Crystal	Symmetry	Functional	Remark	Net moment per formula unit [μB]
MgCdTe2	P-4m2	HSEsol	-	0.00
Mn₈Sn₅	Pnma	DFT (r2SCAN)	the magnetic order is undecided	0.12
Ca2PdZrO6	Pmma	DFT (r2SCAN)	-	0.00
Sr2VOF6	Cc	PBE+U	another spin order may be lower	1.0
KLaTi3Bi3Sb2	C2/m	r²SCAN+rVV10	-	0.00
NbVO5	P4/nmm	DFT (r2SCAN)	-	0.00
Co₂PdNi₂	R-3m	DFT-PBEsol	another spin order may be lower	5.19
Y₂FeAl₆	Fm-3m	DFT (r2SCAN)	doubtful; another spin order may be lower	1.91
Th2SbN2	I4/mmm	DFT (r2SCAN)	-	0.00
Mn₇In₂O₁₀	R3m	r²SCAN+U	-	5.00
Sr₇Cu₈ZnO₁₆	Cm	hybrid DFT (HSE06)	-	0.00
BeTe	F-43m	DFT (r2SCAN)	-	0.00
Ti₂CrSi₂	P4/mbm	DFT (r2SCAN)	-	0.53
CoAg	Amm2	DFT (LDA)	another spin order may be lower	1.69
chromium silicon tritelluride	R-3	rev-vdW-DF2	-	3.0
Nb₂Ir	P4₂/mnm	r²SCAN+rVV10	-	0.00
CoNi	Pnma	DFT-PBEsol	-	2.3
manganese distannide	I4/mmm	DFT (r2SCAN)	not the ground state	3.88
Ni3Ga	Pm-3m	OFR2	-	0.84
FeTaO4	Cmm2	DFT-PBEsol	not the ground state	4.95
NaTlPdF₆	P4₂nm	DFT (r2SCAN)	-	0.00
CdIn2GeAs4	I-4	DFT (r2SCAN)	-	0.00
BaSr₂Cu₂Cd₂P₄	P-3	hybrid DFT (HSE06)	-	0.00
Ca3ZrTiRuO9	Amm2	HISS	another spin order may be lower	2.00
Mn₃In₃HfSbO₁₂	R3	r²SCAN+U	-	0.00
Ba4TiRu3O12	R-3m	DFT (r2SCAN)	-	0.00
MnAu₄	I4/m	DFT-PBEsol	-	4.06
Ba35GdInGe15O4	Pm	DFT (r2SCAN)	-	0.00
LiTi3N4	Pm-3m	DFT (r2SCAN)	-	0.00
double perovskite Ca₂GdTaO₆	-	DFT (r2SCAN)	the magnetic order is undecided	7.0
BiCu₂₄As₇S₃₂	Cm	r²SCANh	-	0.00
Na₄BaO₃	C2/m	DFT (r2SCAN)	-	0.00